First-principles data

FeONBr3 (#9)
functional: r²SCAN
unit-cell volume: 599.8 Å³
number of formula units Z: 4
volume per atom: 24.99 Å³

Mo8BS16Br3 (#146)
functional: r2SCAN+rVV10
unit-cell volume (hexagonal axes, Z = 3): 1689 Å³

GaAl5PAs5 (Cm)
functional: MACE-MPA-0 (machine-learned potential)
unit-cell volume (24 atoms): 550.4 Å³

AuAlI4 (#166)
functional: PBE+D3(BJ)
unit-cell volume (hexagonal axes): 558.3 Å³
number of formula units Z: 3
volume per atom: 31.02 Å³